Compound; Space group; Method; Result
Sc2TlN; P63/mmc; r²SCAN; "plasma energy in r2SCAN 4.34 eV; resistivity at 300 K of a square wire 8 nm wide in r2SCAN 24.3 μΩ cm; phonon-limited resistivity at 77 K by Ziman's formula 2.87 μΩ cm; rise of the phonon-limited resistivity with temperature at 300 K in r2SCAN 0.40 % per K; Drude lifetime of the electrons at 300 K in r2SCAN 12.0 fs; ratio of the highest to the lowest resistivity by direction in r2SCAN 6.08"
Nb2CP MAX phase; -; r²SCAN; "plasma energy in r2SCAN 5.13 eV; resistivity at 300 K of a square wire 8 nm wide in r2SCAN 30.9 μΩ cm; phonon-limited resistivity at 77 K by Ziman's formula 1.67 μΩ cm; rise of the phonon-limited resistivity with temperature at 300 K in r2SCAN 0.42 % per K; Drude lifetime of the electrons at 300 K in r2SCAN 10.2 fs; ratio of the highest to the lowest resistivity by direction in r2SCAN 1.17"
Nb2CAs MAX phase; -; r²SCAN; "plasma energy in r2SCAN 5.13 eV; resistivity at 300 K of a square wire 8 nm wide in r2SCAN 25.9 μΩ cm; phonon-limited resistivity at 77 K by Ziman's formula in r2SCAN 1.85 μΩ cm; rise of the phonon-limited resistivity with temperature at 300 K in r2SCAN 0.41 % per K; Drude lifetime of the electrons at 300 K in r2SCAN 10.3 fs; ratio of the highest to the lowest resistivity by direction in r2SCAN 1.37"
Zr3Al; Pm-3m; r²SCAN; "plasma energy in r2SCAN 3.75 eV; resistivity at 300 K of a square wire 8 nm wide in r2SCAN 54.6 μΩ cm; phonon-limited resistivity at 77 K by Ziman's formula in r2SCAN 5.72 μΩ cm; rise of the phonon-limited resistivity with temperature at 300 K in r2SCAN 0.36 % per K; Drude lifetime of the electrons at 300 K in r2SCAN 9.5 fs; ratio of the highest to the lowest resistivity by direction in r2SCAN 1"
Zr2ZnH2; I4/mmm; r²SCAN; "plasma energy in r2SCAN 3.16 eV; resistivity at 300 K of a square wire 8 nm wide in r2SCAN 60.2 μΩ cm; phonon-limited resistivity at 77 K by Ziman's formula in r2SCAN 7.33 μΩ cm; rise of the phonon-limited resistivity with temperature at 300 K in r2SCAN 0.364 % per K; Drude lifetime of the electrons at 300 K 11.2 fs; ratio of the highest to the lowest resistivity by direction in r2SCAN 1.27"
NiAs-type TiS; -; r²SCAN; "plasma energy in r2SCAN 3.37 eV; resistivity at 300 K of a square wire 8 nm wide in r2SCAN 60.2 μΩ cm; phonon-limited resistivity at 77 K by Ziman's formula in r2SCAN 5.52 μΩ cm; rise of the phonon-limited resistivity with temperature at 300 K in r2SCAN 0.39 % per K; Drude lifetime of the electrons at 300 K in r2SCAN 8.5 fs; ratio of the highest to the lowest resistivity by direction in r2SCAN 1.19"
YRu2Ga2B; P4/mmm; r²SCAN; "plasma energy in r2SCAN 3.36 eV; resistivity at 300 K of a square wire 8 nm wide in r2SCAN 46.0 μΩ cm; phonon-limited resistivity at 77 K by Ziman's formula in r2SCAN 4.02 μΩ cm; rise of the phonon-limited resistivity with temperature at 300 K in r2SCAN 0.366 % per K; Drude lifetime of the electrons at 300 K in r2SCAN 17.1 fs; ratio of the highest to the lowest resistivity by direction 1.00"
TaGeAs; P4/nmm; r²SCAN; "plasma energy in r2SCAN 2.61 eV; resistivity at 300 K of a square wire 8 nm wide in r2SCAN 76.4 μΩ cm; phonon-limited resistivity at 77 K by Ziman's formula in r2SCAN 7.51 μΩ cm; rise of the phonon-limited resistivity with temperature at 300 K in r2SCAN 0.366 % per K; Drude lifetime of the electrons at 300 K in r2SCAN 13.9 fs; ratio of the highest to the lowest resistivity by direction in r2SCAN 2.15"